Within HSE06 with r²SCAN's spin-orbit shift, a bilayer with PtSSe on top of tungsten ditelluride is found to have a theoretical lower sheet's gap of 1.14 eV and a theoretical upper sheet's gap of 2.11 eV.
a bilayer with boron nitride on top of WTeSe was studied in HSE06 with r²SCAN's spin-orbit shift, where its theoretical lower sheet's gap equals 1.49 eV and its theoretical upper sheet's gap equals 5.65 eV.
Within HSE06 with r²SCAN's spin-orbit shift, a bilayer with PtSTe on top of hafnium nitride bromide is found to have a theoretical lower sheet's gap of 2.97 eV and a theoretical upper sheet's gap of 1.23 eV.